Q: What does r²SCAN give for LaTeF (P-6m2, No. 187)?
A: The average Bader volume of La is 20.6 Å^3, the average Bader volume of Te is 39.8 Å^3 and the average Bader volume of F is 12.7 Å^3.

Q: What does GGA-PBEsol give for Cs<sub>2</sub>AgAuTiS<sub>4</sub> (C222, No. 21)?
A: The direction-averaged optical dielectric constant is 5.689 and the orientationally averaged refractive index in the long-wavelength limit is 2.385.

Task: estimate the r2SCAN+SOC result for FeCo2Ga4 (I4/mmm).
Answer: MCA constant 0.82 MJ/m³ and magnetocrystalline anisotropy energy 0.16 meV per magnetic atom

Task: estimate the r2SCAN+rVV10 result for the (021) facet of copper gallium bismuth phosphide (CuGa<sub>15</sub>Bi<sub>8</sub>P<sub>8</sub>) (C2, No. 5).
Answer: surface energy per unit area 0.8 J m-2

Q: What does GGA-PBEsol give for MgAs2 (I4122) (at 3 GPa)?
A: The lowest zone-center optical phonon frequency (negative if imaginary) is 70.08 cm⁻¹.

Q: What does r²SCAN give for cesium copper aluminum fluoride (CsCuAlF<sub>6</sub>) (Imma, No. 74)?
A: The net spin moment is 0.0 μB/atom.

Q: What does r²SCAN give for the (100) facet of beryllium palladium tungsten oxide (BePdW<sub>2</sub>O<sub>8</sub>) (P4<sub>2</sub>/m, No. 84) (remark: may be polar)?
A: The surface energy per unit area is 0.5 J m-2.

Task: estimate the r2SCAN shifted to the HSE06 gap result for Cu<sub>3</sub>TaTeS<sub>3</sub> (R3m, No. 160).
Answer: theoretical absorption onset energy minus bandgap 0.63 eV, direct-transition absorption onset at α = 10 × 10⁴ cm⁻¹ 3.17 eV, linear absorption coefficient (direct transitions, 589 nm) 0.00 per μm and photovoltaic efficiency limit of a 0.5 μm film from direct optical transitions 2.9 %

Q: What does r2SCAN+rVV10 give for strontium gallium selenide (SrGa<sub>2</sub>Se<sub>4</sub>) (Cccm, No. 66)?
A: The thermal expansion coefficient along the a axis at 300 K is 6.7 ppm/K, the thermal expansion coefficient along the b axis at 300 K is 17.0 ppm/K and the axial thermal expansivity α<sub>c</sub> at 300 K is 17.2 ppm/K.

Q: What does GGA-PBEsol give for Zn<sub>2</sub>As<sub>2</sub>O<sub>7</sub> (P-1, No. 2)?
A: The lowest zone-center optical phonon frequency (negative if imaginary) is 41.79 cm⁻¹, the photon energy at which the absorption coefficient reaches 10 μm⁻¹ is 3.724 eV, the R at 589 nm is 13.48 %, the optical constant n at 589 nm is 2.160, the extinction coefficient κ (λ = 589 nm) is 0.003 and the optical constant n at 193 nm is 2.083.

Task: estimate the r²SCAN result for the Ba 3d core level of Ba2IrO4 (I4/mmm) (reference: barium, in space group 229).
Answer: binding energy relative to the Fermi level 778.85 eV, core-level shift -1.65 eV, ΔBE (initial-state contribution) -2.90 eV and screening correction to the initial-state core-level shift 1.25 eV

Task: estimate the HSE12 result for K<sub>2</sub>BaMnV<sub>2</sub>O<sub>8</sub> (P-3m1, No. 164) (+2% biaxial strain in the (11-20) plane).
Answer: theoretical band-gap energy 4.5 eV

Task: estimate the r2SCAN+rVV10 result for Tl3PaU3S8 (R-3m).
Answer: net spin moment 0.7 μB/atom

Q: What does r²SCAN give for intermetallic Sc<sub>9</sub>Hf<sub>2</sub>Zr (P4/mmm, No. 123)?
A: The K<sub>0</sub> is 64 GPa.

Q: What does r²SCAN give for the (102) intermetallic Ni<sub>3</sub>Cu surface (P4/mmm, No. 123) (top layer Ni<sub>3</sub>Cu, then Ni<sub>3</sub>Cu)?
A: The Δz of surface Ni (positive away from the slab center) is -0.03 Å and the Δz of surface Cu (positive away from the slab center) is 0.01 Å.

Task: estimate the r2SCAN+rVV10 with HSE06 band edges result for an Y<sub>2</sub>C(0001) [R-3m] contact on ZrO<sub>2</sub>(110) [P2<sub>1</sub>/c] (remark: this method failed a lab check: a barrier's change between two metals on one substrate).
Answer: barrier height Φ<sub>Bn</sub> 0.572 eV and barrier height Φ<sub>Bp</sub> 4.63 eV